Calculated properties

A neutral carbon vacancy defect in Ti4CN3 in P2/c (carbon chemical potential at its upper limit) was studied in DFT (r2SCAN), where its unrelaxed formation energy E_f equals 1.98 eV and its net moment change equals 0.0 μB. A neutral zinc vacancy defect in Zn11Sr in I41/amd (Wyckoff position 4b (0, 0.25, 0.38), in the Zn-rich limit) was studied in DFT (r2SCAN), where its unrelaxed formation energy E_f equals 0.80 eV. A neutral aluminum vacancy defect in Al3Pt5 in Pbam (Al-rich environment, lattice site 4h, frac. coords 0.18 0.86 0.5) was studied in DFT (r2SCAN), where its unrelaxed formation energy E_f equals 2.24 eV and its net moment change equals 0.0 μB. A neutral O vacancy in β-Sr2SiO4 in P21/c (site 4e at 0.29 0.0 0.57, O-rich) was studied in DFT (r2SCAN), where its unrelaxed formation energy E_f equals 6.30 eV and its net moment change equals 0.0 μB. A neutral oxygen vacancy defect in MgSeO3 (magnesium selenite) in Pnma (Wyckoff position 4c at (0.07, 0.25, 0.82), O-rich limit) was studied in DFT (r2SCAN), where its unrelaxed formation energy E_f equals 3.70 eV and its net moment change equals 0.0 μB. A neutral oxygen vacancy defect in Nb5Sr2O9 in P4/mmm (O-rich environment, lattice site 2h, frac. coords 0.5 0.5 0.16) was studied in DFT (r2SCAN), where its unrelaxed formation energy E_f equals 6.35 eV and its net moment change equals 0.0 μB. Within r2SCAN+rVV10, a neutral silver vacancy defect in In4CuAg3Te8 in P-4 (Wyckoff position 1a at (0, 0, 0), Ag-rich limit) is found to have an unrelaxed formation energy E_f of 0.70 eV. A neutral selenium vacancy defect in CuLaSe2 in P21/c (4e (0.41, 0.11, 0.72), Se-rich environment) was studied in DFT (r2SCAN), where its unrelaxed formation energy E_f equals 4.05 eV and its net moment change equals 0.0 μB. A neutral oxygen vacancy defect in BaHfP2O8 in C2/m (4i, frac. coords. 0.31 0 0.9, μ_O at the O-rich limit) was studied in DFT (r2SCAN), where its unrelaxed formation energy E_f equals 5.01 eV and its net moment change equals 0.0 μB. A neutral nickel vacancy defect in Pt8Ni in I4/mmm (nickel chemical potential at its upper limit) was studied in DFT (r2SCAN), where its unrelaxed formation energy E_f equals 1.10 eV. Within DFT (r2SCAN), a neutral oxygen vacancy defect in ZnSr2O3 in Pnma (Wyckoff position 4c at (0.02, 0.25, 0.4), O-rich limit) is found to have an unrelaxed formation energy E_f of 5.18 eV and a net moment change of 0.0 μB. A neutral iron vacancy defect in allabogdanite (diiron phosphide) in Pnma (Wyckoff position 4c at (0.02, 0.25, 0.16), Fe-rich limit) was studied in DFT (r2SCAN), where its unrelaxed formation energy E_f equals 1.11 eV and its net moment change equals -2.4 μB.